DFT results

At the vdW-DF-cx level, Nb2SrS6 (P-31m) shows a cell volume V (Z = 1) of 215.3 Å³.
At the DFT-r2SCAN level, Sn4Cu2Ag (C2/m) shows a cell volume V (14 atoms) of 295.2 Å³.
According to DFT-PBEsol, Ga2S3 (Pbcn) has a cell volume V (20 atoms) of 348.9 Å³.
According to PET-MAD-S 1.6 (machine-learned potential), Pb3GeSSe3 (Cm) has a cell volume V (16 atoms) of 441.7 Å³.
At the vdW-DF3-opt2 level, Si3GeSn2 (P3m1) shows a cell volume V (6 atoms) of 152.9 Å³.
At the CHGNet 0.3.0 (machine-learned potential) level, RuBiO3 (R3c) (remark: doubtful: it relaxed to a cell whose proportions differ from the given one's by over 8%) shows a cell volume V (hexagonal axes) of 384.5 Å³ and a number of formula units Z of 6.
According to PET-OMAD-S (machine-learned potential), TaScC2 (Fd-3m) has a cell volume V (64 atoms) of 732.5 Å³.
At the PET-OMAD-S (machine-learned potential) level, AuAgLa4Si4 (Cm) shows a cell volume V (20 atoms) of 461.0 Å³.
According to revTPSS, L10 PdNi (P4/mmm) has a cell volume V (2 atoms) of 25.28 Å³ and a volume per atom of 12.64 Å³.
According to DFT (LDA), SnInCuNiZr2 (R3m) has a cell volume V (hexagonal axes) of 332.5 Å³ and a number of formula units Z of 3.
According to EAM (force field), Al3CuTi2 (P2/m) (remark: doubtful: it relaxed to a cell whose proportions differ from the given one's by over 8%) has a cell volume V of 97.73 Å³, a number of atoms in the cell of 6 and a volume per atom of 16.29 Å³.
According to vdW-DF3-opt2, H5NBr2 (Imm2) has a cell volume V of 251.6 Å³, a number of formula units Z of 2 and a volume per atom of 15.72 Å³.
According to r2SCAN+rVV10, Mg3SbAs (P21/m) has a cell volume V of 234.3 Å³, a number of atoms in the cell of 10 and a volume per atom of 23.43 Å³.
At the DFT-r2SCAN level, Al2ZnAg6 (C2/c) shows a cell volume V of 592.2 Å³, a number of atoms in the cell of 36 and a volume per atom of 16.45 Å³.
According to PET-MAD-S 1.6+D3(BJ) (machine-learned potential), ZnLiCl3 (Cmc21) has a cell volume V (20 atoms) of 426.3 Å³.
At the DFT-r2SCAN level, InTlZr2 (P4/mmm) shows a cell volume V (Z = 1) of 88.84 Å³ and a volume per atom of 22.21 Å³.